Calculated properties

When the hexagonal Si3N4(0001)/1L GaSe interface is calculated with r2SCAN+rVV10 (remark: this method missed its lab check), the high-frequency relative permittivity ε_∞ of the film normal to the interface is 4.10.
We ran r2SCAN+rVV10 on the SiC2N4(100) (distorted by relaxation)/Nb(100) interface (remark: this method missed its lab check) and found that its high-frequency relative permittivity ε_∞ of the film normal to the interface is 2.33.
We ran r2SCAN+rVV10 on Aea2 Si2CN4(100) on P63/mmc Co(10-11), which rearranged (remark: this method missed its lab check) and found that its high-frequency relative permittivity ε_∞ of the film normal to the interface is 2.89.